Formula, Space group, System, Theory, Remark, Result
MgVO3, Cmcm, "(111) surface, ending in O over O and MgV", DFT-r2SCAN, -, change in distance of the outermost O atoms from the slab midplane on relaxation -0.03 Å
Gd₃MnI₃(1 0 1̄) slab, P2₁/m, "top layer I, then I and Gd", r2SCAN+rVV10, -, change in distance of the outermost I atoms from the slab midplane on relaxation -0.27 Å
Mg₅Zn₂(2 0 1̄) slab, C2/c, "top layer MgZn, then Mg", DFT-r2SCAN, -, change in distance of the outermost Zn atoms from the slab midplane on relaxation -0.05 Å; change in distance of the outermost Mg atoms from the slab midplane on relaxation -0.12 Å
barium fluosilicate (BaSiF₆), R3̄m, "(101̄0) face, top layer F (out of 3 F), then 2 F (out of 3 F) and BaSi", DFT-r2SCAN, -, change in distance of the outermost F atoms from the slab midplane on relaxation -0.04 Å
Na₂Pd₃O₄(0 0 1) slab, Immm, "top layer Na, then 2 O", DFT-r2SCAN, "The ionisation energy lies outside the usual range, so it may be wrong", change in distance of the outermost Na atoms from the slab midplane on relaxation -0.18 Å
MgZn₂F₆(1 1 0) slab, P4₂/mnm, "top layer 3 F, then Mg₂Zn₄F₆", DFT-r2SCAN, -, change in distance of the outermost F atoms from the slab midplane on relaxation -0.01 Å
Ba₂NiRhO₆(1 1 1) slab, Fm3̄m, "top layer a half layer of Ni, then BaO₃", r2SCAN+U, -, change in distance of the outermost Ni atoms from the slab midplane on relaxation -0.63 Å
cubic strontium titanium trioxide(2 1 0) slab, Pm3̄m, "top layer a half layer of SrO, then TiO₂", DFT-r2SCAN, -, change in distance of the outermost Sr atoms from the slab midplane on relaxation -0.12 Å; change in distance of the outermost O atoms from the slab midplane on relaxation -0.11 Å
Sr₂Sn(OH)₈(0 0 1) slab, P2₁/c, "top layer a half layer of O₄H₂, then 2 H", DFT-r2SCAN, -, change in distance of the outermost H atoms from the slab midplane on relaxation 0.26 Å
CaV₃Sb₄(0 1 1) slab, Fmmm, "top layer Sb, then Sb and V", DFT-r2SCAN, -, change in distance of the outermost Sb atoms from the slab midplane on relaxation -0.08 Å
Hf₅B₆(0 2 1) slab, Cmmm, "top layer a half layer of Hf, then Hf, Hf and B", DFT-r2SCAN, -, change in distance of the outermost Hf atoms from the slab midplane on relaxation -0.17 Å
MnFe(BO₃)₂(0 1 1) slab, P1̄, "top layer 2 O, then MnFeB₂O₂", r2SCAN+U, -, change in distance of the outermost O atoms from the slab midplane on relaxation -0.02 Å
rock-salt InAs, Fm-3m, "(110) surface, ending in InAs over InAs", DFT-r2SCAN, -, change in distance of the outermost As atoms from the slab midplane on relaxation 0.04 Å; change in distance of the outermost In atoms from the slab midplane on relaxation -0.18 Å
KV4O8, I4/m, "(001) surface, ending in KV4O8 over KV4O8", DFT-r2SCAN, -, change in distance of the outermost K atoms from the slab midplane on relaxation 0.40 Å; change in distance of the outermost V atoms from the slab midplane on relaxation -0.40 Å
Cu₂V₆O₁₅(2 1̄ 0) slab, P1̄, "top layer Cu, then V₆O₁₅", DFT-r2SCAN, -, change in distance of the outermost Cu atoms from the slab midplane on relaxation -0.07 Å
Y₂IrIn₈(1 1 3) slab, P4/mmm, "top layer 2 In, then YIn", DFT-r2SCAN, -, change in distance of the outermost In atoms from the slab midplane on relaxation 0.18 Å
BaCuO₂(O₂), P1̄, "(1 0 0) face, top layer O, then O and O", DFT-r2SCAN, -, change in distance of the outermost O atoms from the slab midplane on relaxation -0.28 Å
Ti₂Se(0 1 0) slab, Pnnm, "top layer Ti, then TiSe", DFT-r2SCAN, -, change in distance of the outermost Ti atoms from the slab midplane on relaxation -0.22 Å
Th₂Pd₂In(1 0 0) slab, P4/mbm, "top layer a half layer of In, then Pd", DFT-r2SCAN, -, change in distance of the outermost In atoms from the slab midplane on relaxation -0.21 Å
SrVN2, P21/c, "(001) surface, ending in Sr over N", DFT-r2SCAN, -, change in distance of the outermost Sr atoms from the slab midplane on relaxation -0.01 Å
MgHg₂(0 0 1) slab, I4/mmm, "top layer Hg, then Mg", DFT-r2SCAN, -, change in distance of the outermost Hg atoms from the slab midplane on relaxation 0.33 Å
SrSnP, P4/nmm, "(100) surface, ending in SrSnP over SrSnP", r2SCAN+rVV10, -, change in distance of the outermost Sr atoms from the slab midplane on relaxation -0.16 Å; change in distance of the outermost Sn atoms from the slab midplane on relaxation -0.14 Å; change in distance of the outermost P atoms from the slab midplane on relaxation 0.00 Å
Cu3Si, Pm-3m, "(110) surface, ending in half a plane of CuSi over 2 Cu", DFT-r2SCAN, -, change in distance of the outermost Cu atoms from the slab midplane on relaxation -0.11 Å; change in distance of the outermost Si atoms from the slab midplane on relaxation -0.20 Å
CaAs₂(1 0 2̄) slab, P2₁/m, "top layer As, then Ca, As and As", DFT-r2SCAN, -, change in distance of the outermost As atoms from the slab midplane on relaxation 0.13 Å